Simulation summary

Ta3Cr (P4/mmm) by PBEsol+DMFT => Sommerfeld coefficient γ 13.452 mJ/(mol K²)
In2ScY4 (R-3m, #166) by r2SCAN meta-GGA => distance to the convex hull 94 meV per atom, atomisation energy per atom 3.95 eV per atom, DOS at E_F 0.80 per eV per atom, Sommerfeld parameter γ from the bare DOS at E_F 13.16 mJ/(mol K²), crystallographic density D_x 5.22 g/cm^3
Ti2Se3 (R-3m, #166), under uniaxial strain of +1% in the [11-20] direction by PBEsol+DMFT => Sommerfeld coefficient γ 8.150 mJ/(mol K²)
BeCdGe2P4 (I-4) by DFT (PBEsol) => softest optical mode frequency at q = 0 (negative if unstable) 87.58 cm-1, mean linear thermal expansivity at 300 K 4.952 ppm/°C, Grüneisen parameter at 300 K 0.668, isobaric heat capacity at 300 K 170.08 J/(mol K), S(298.15 K) 199.84 J/(mol K)
Ba3Nb2O18P4 (P-1, #2) by r2SCAN meta-GGA => entropy of lattice vibrations at 50 K 62 J/(mol K), entropy of lattice vibrations at 100 K 178 J/(mol K), entropy of lattice vibrations at 200 K 383 J/(mol K), entropy of lattice vibrations at 298 K 551 J/(mol K), entropy of lattice vibrations at 600 K 921 J/(mol K), entropy of lattice vibrations at 1000 K 1237 J/(mol K)
GaPt3Ca3 (Cmcm, #63) by r2SCAN meta-GGA => distance to the convex hull 33 meV per atom, atomisation energy per atom 4.73 eV per atom, DOS at E_F 0.39 per eV per atom, Sommerfeld parameter γ from the bare DOS at E_F 6.51 mJ/(mol K²), crystallographic density D_x 8.40 g/cm^3, formation energy per atom including spin-orbit coupling -0.967 eV per atom
PdAu (Pmmn, #59) by DFT (PBEsol) => softest optical mode frequency at q = 0 (negative if unstable) 75.65 cm-1, mean linear thermal expansivity at 300 K 11.37 ppm/°C, Grüneisen parameter at 300 K 2.486, isobaric heat capacity at 300 K 50.56 J/(mol K), S(298.15 K) 80.78 J/(mol K)
HfVRuNi (P4mm) by PBEsol+DMFT => Sommerfeld coefficient γ 11.356 mJ/(mol K²)